| compound | space group | case | functional | remark | formation energy [eV] |
|---|---|---|---|---|---|
| Ba4 Ca1 O12 Sn3 | Im-3m | neutral V_O (next to 2 Sn), vs. pure elements, 40 atoms/cell | GGA-PBEsol | - | -0.29 |
| Bi1 O1 Sc2 | P4/nmm | neutral V_Sc (10-fold site), vs. pure elements, 32 atoms/cell | HSE06 | doubtful: it includes the strain energy of another functional's geometry | 0.84 |
| C3 P2 Ti5 | R-3m | neutral V_Ti (site 1 of 3), vs. pure elements, 40 atoms/cell | GGA-PBEsol | - | 7.98 |
| Cl4 Cs2 O2 U1 | C2/m | neutral V_Cs, vs. pure elements, 36 atoms/cell | SevenNet-l3i5+D3(BJ) (machine-learned potential) | - | 4.50 |
| Mo1 Ni1 Pd1 Pt1 | P4mm | neutral Pt_Ni, vs. pure elements, 32 atoms/cell | PET-OMat-S (machine-learned potential) | - | -0.43 |
| Nb1 O4 Ti1 | Pmma | neutral V_O (next to 3 Ti), vs. pure elements, 24 atoms/cell | optB88-vdW | doubtful: it includes the strain energy of another functional's geometry | 5.67 |
| ordered SrTe0.75S0.25 | P2/c | neutral V_Te, 2f site (0.5, 0.87, 0.25), under Te-rich conditions | r2SCAN+rVV10 | - | 4.55 |
| D022 HfGa3 | - | neutral V_Hf, Hf-rich | r²SCAN | - | 2.31 |